First-principles data

crystal & symmetry & theory & result \\
\hline
Ni$_{3}$Pd$_{3}$S$_{8}$ & R$\bar{3}$m, No. 166 & r2SCAN meta-GGA & hull distance 69 meV per atom; cohesive energy of the solid 3.95 eV per atom; DOS(E$_{F}$) 0.43 per eV per atom; band-structure Sommerfeld coefficient γ$_{band}$ 14.1 mJ/(mol K²); ρ 5.40 g/cm3 \\
Pd$_{2}$AuAl$_{2}$ & P4/mbm, No. 127 & r2SCAN meta-GGA & hull distance 74 meV per atom; cohesive energy of the solid 4.43 eV per atom; DOS(E$_{F}$) 0.29 per eV per atom; band-structure Sommerfeld coefficient γ$_{band}$ 3.40 mJ/(mol K²); ρ 10.11 g/cm3; SOC-corrected formation energy -0.669 eV per atom \\
La$_{3}$Co & Pnma, No. 62 & r2SCAN meta-GGA & hull distance 29 meV per atom; cohesive energy of the solid 4.15 eV per atom; DOS(E$_{F}$) 0.94 per eV per atom; band-structure Sommerfeld coefficient γ$_{band}$ 8.88 mJ/(mol K²); ρ 6.59 g/cm3 \\
Y$_{8}$NTe$_{3}$S$_{3}$ & R$\bar{3}$m, No. 166 & r2SCAN+rVV10 & hull distance 123 meV per atom; cohesive energy of the solid 5.49 eV per atom; DOS(E$_{F}$) 0.36 per eV per atom; band-structure Sommerfeld coefficient γ$_{band}$ 12.6 mJ/(mol K²); ρ 5.32 g/cm3; SOC-corrected formation energy -1.731 eV per atom \\